Calculated properties

| crystal | symmetry | functional | cell volume V [Å³] | number of formula units Z |
|---|---|---|---|---|
| TcNiAc2O6 | P4/mmm, No. 123 | r²SCAN+U | 128.2 | 1 |